Computed values

Calculations on Ti6Al2C (Fm-3m, no. 225) with GGA-PBEsol yield a volume of the unit cell of 543.8 Å³, a number of formula units Z of 4 and a volume per atom of 15.11 Å³.
With DFT-LDA, we obtain for Cd3HgS4 (Pm-3m, no. 221) a volume of the unit cell of 156.7 Å³ and a number of formula units Z of 1.
With rev-vdW-DF2, we obtain for WNbSe4 (P-6m2, no. 187) a volume of the unit cell (6 atoms) of 127.4 Å³.
With r²SCAN+rVV10, we obtain for BaIn4I6 (I4/mmm, no. 139) a volume of the unit cell of 872.3 Å³, a number of formula units Z of 2 and a volume per atom of 39.65 Å³.
With r2SCAN meta-GGA, we obtain for A15 V3Sn (Pm-3n) a volume of the unit cell (8 atoms) of 120.2 Å³.
Calculations on TaPtS4 (P2/m, no. 10) with PBE+D3(BJ) yield a volume of the unit cell of 114.6 Å³ and a number of formula units Z of 1.
Calculations on chalcopyrite zinc silicon diarsenide with GGA-PBEsol yield a volume of the unit cell of 340.6 Å³ and a number of atoms in the cell of 16.
Calculations on B2 TiCo with HSE06 hybrid DFT (remark: doubtful) yield a volume of the unit cell (Z = 1) of 27.35 Å³.
With HSE06 hybrid DFT, we obtain for Pt3CoGe4 (Pm, no. 6) a volume of the unit cell of 122.2 Å³ and a number of atoms in the cell of 8.
With r2SCAN meta-GGA, we obtain for seligmannite PbCuAsS3 a volume of the unit cell of 555.6 Å³ and a number of formula units Z of 4.
Calculations on Mg8SiSn3 (Pm-3m, no. 221) with GGA-PBEsol yield a volume of the unit cell of 292.9 Å³ and a number of formula units Z of 1.
Calculations on NaLi5Ga8Sb2Te12 (P1, no. 1) with r2SCAN meta-GGA yield a volume of the unit cell of 848.4 Å³ and a number of formula units Z of 1.
Calculations on ordered Zr0.5Ti0.5Se2 (I-4m2, no. 119) with GFN1-xTB (tight binding) yield a volume of the unit cell of 279.5 Å³, a number of atoms in the cell of 12 and a volume per atom of 23.29 Å³.
With GGA-PBEsol, we obtain for NbMoAl (Imma) a volume of the unit cell of 193.4 Å³, a number of atoms in the cell of 12 and a volume per atom of 16.11 Å³.
Calculations on Rb2B4O7 (Fdd2) with r²SCAN+rVV10 yield a volume of the unit cell (104 atoms) of 1449 Å³.
With r2SCAN meta-GGA, we obtain for W5Pd2Si10Bi2 (I4/mmm, no. 139) a volume of the unit cell (38 atoms) of 588.2 Å³.